Simulation summary

According to GGA-PBEsol, Ge1 Si5 (#119) has a volume of the conventional unit cell (Z = 2) of 245.4 Å³ and a volume per atom of 20.45 Å³. At the LDA level, intermetallic AgZn (#227) shows a volume of the conventional unit cell of 236.1 Å³ and a number of atoms in the cell of 16.